Experimental results

- Rh (Fm-3m, fcc): Sommerfeld coefficient (lab-measured) 4.64 mJ/(mol K²)
- Zr0.25Nb0.75 (bcc): Sommerfeld coefficient (lab-measured) 8.9 mJ/(mol K²)
- ZrNi2Ga (Fm-3m, Heusler): Sommerfeld coefficient (lab-measured) 17.32 mJ/(mol K²)
- Nb0.6Re0.1Zr0.1Hf0.1Ti0.1: Sommerfeld coefficient (lab-measured) 7.1 mJ/(mol K²)
- UBe13 (low-temperature C/T, heavy-electron): Sommerfeld coefficient (lab-measured) 1100 mJ/(mol K²)
- Mg2Si0.4Sn0.6 (polycrystal, 1.7e+20 carriers per cm³, n-type, Sb-doped, Mg excess): Sommerfeld coefficient (lab-measured) 0.579 mJ/(mol K²)
- CeRhSi3 (BaNiSn3 type): Sommerfeld coefficient (lab-measured) 120 mJ/(mol K²)
- Ta: Sommerfeld coefficient (lab-measured) 5.69 mJ/(mol K²)
- La0.75Ce0.25Pd3 (Pm-3m, AuCu3 type, fit including spin-fluctuation T^2 ln T term): Sommerfeld coefficient (lab-measured) 107.92 mJ/(mol K²)
- C24Rb: Sommerfeld coefficient (lab-measured) 6.38 mJ/(mol K²)
- CeGa2 (P6/mmm, AlB2 type, low-temperature value, ordered state, zero field): Sommerfeld coefficient (lab-measured) 8.91 mJ/(mol K²)
- Nb3Te4: Sommerfeld coefficient (lab-measured) 18.69 mJ/(mol K²)
- U: Sommerfeld coefficient (lab-measured) 9.88 mJ/(mol K²)
- YbOs4Sb12 (Im-3, filled skutterudite, fit between 2 and 3.5 K, Yb occupancy not refined, Yb2O3 impurity present): Sommerfeld coefficient (lab-measured) 37.1 mJ/(mol K²)
- FeBe2: Sommerfeld coefficient (lab-measured) 4.32 mJ/(mol K²)
- Nb0.4Mo0.6: Sommerfeld coefficient (lab-measured) 1.62 mJ/(mol K²)